First-principles data

## orthorhombic Mo2C (molybdenum hemicarbide) in Pnnm
r2SCAN meta-GGA results
electron-phonon resistivity at 300 K: 22 μΩ-cm
measured: Mo2C (hexagonal, P63/mmc): resistivity = 100 μΩ cm

## monoclinic Cu1 O7 Se2 V1 in P21/c
r²SCAN+rVV10 results
exfoliation energy (E_exf): 22.7 meV Å⁻²
E_exfoliation: 38 meV per atom
monolayer IP: 5.14 eV
electron affinity of the monolayer: 4.72 eV

## MgZnSeS in P3m1, Mg on Zn's site, in the growth that favours it most
r²SCAN with HSE06 band edges results
remark: Its formation energy is below zero at every Fermi level, so either the crystal takes up this defect in bulk, or a competing phase that would limit it isn't listed
defect formation energy of the +2 charge state for E_F at the valence band edge: 0.22 eV
defect formation energy of the 0 charge state for E_F at the valence band edge: -0.27 eV

## trigonal Cd1 Cu1 F6 Li1 in P-31c
r2SCAN meta-GGA results
copper 3d occupation number per atom: 8.7
occupied Cu 3d band center relative to the valence band maximum: -3.17 eV
cadmium 4d occupation number per atom: 9.9
occupied Cd 4d band center relative to the valence band maximum: -4.77 eV
fluorine 2p occupation number per atom: 5.7
occupied F 2p band center relative to the valence band maximum: -2.04 eV